DFT results

Within r2SCAN meta-GGA, Ag9Si2O8(NO3) in #1 is found to have a calculated energy band gap of 0.60 eV.